Simulation summary

Q: What does HSE06 give for Ru<sub>2</sub>WO<sub>6</sub> in #136?
A: The volume is 10.7 Å³/atom.

Task: estimate the r2SCAN+rVV10 result for Na<sub>3</sub>MnNp<sub>2</sub>Se<sub>6</sub> in #12.
Answer: volume 24.9 Å³/atom

Q: What does r2SCAN+rVV10 give for a random mixed crystal of Pb<sub>0.745</sub>Zn<sub>0.255</sub>S in #225 (remark: The cell didn't keep the structure that is given, since its atoms moved up to 0.9 Å from their sites, so its values are those of a distorted form)?
A: The volume is 24.7 Å³/atom.

Task: estimate the r2SCAN result for Fr<sub>2</sub>NaCrH<sub>6</sub> in #164.
Answer: volume 20.2 Å³/atom